Crystal	Space group	Method	Remark	Result
HgZnGeSe4	I-4	r2SCAN+rVV10	-	volume of the conventional unit cell 351.0 Å³; number of atoms in the cell 14
orthorhombic titanium(IV) oxide	Pnma	Buckingham (force field)	doubtful: it relaxed to a cell whose proportions differ from the given one's by over 8%	cell volume V 206.4 Å³; number of atoms in the cell 12
tetragonal neodymium tetraboride	P4/mbm	PBE+D3	-	unit cell volume (20 atoms) 210.8 Å³
cotunnite-type plumbous bromide	-	r2SCAN+rVV10	-	cell volume V 362.4 Å³; number of formula units Z 4; volume per atom 30.20 Å³
rhombohedral gold cobalt selenide (AuCoSe2)	R3m	revPBE	-	cell volume V (hexagonal axes, Z = 3) 266.8 Å³
tetragonal CuKPS4	I-4	WC	doubtful	cell volume V 337.8 Å³; number of atoms in the cell 14
monoclinic Bi3SbS2Te3Se	Cm	r2SCAN+rVV10	-	volume of the unit cell 612.0 Å³; number of formula units Z 2
orthorhombic Ho8Nd4Co5Bi intermetallic	Immm	PBE	-	unit cell volume (Z = 2) 909.4 Å³; volume per atom 25.26 Å³